DFT results

| Compound | Symmetry | Method | Result |
|---|---|---|---|
| cubic KSbO$_{3}$ (potassium metaantimonate) | Fd$\bar{3}$m, no. 227 | DFT (r2SCAN) | total magnetic moment 0.00 μB/formula unit |
| rhombohedral Ti$_{5}$Li$_{4}$Sb$_{2}$Te$_{5}$ | R$\bar{3}$m, no. 166 | DFT (r2SCAN) | total spin moment 0.00 μB/formula unit |
| orthorhombic Mn$_{2}$SiS$_{4}$ | Pnma, no. 62 | DFT-PBEsol | total spin moment 0.00 μB/formula unit |
| tetragonal AlIn$_{2}$AgLi$_{2}$Te$_{6}$ | I$\bar{4}$2d, no. 122 | DFT (r2SCAN) | total magnetic moment 0.00 μB/formula unit |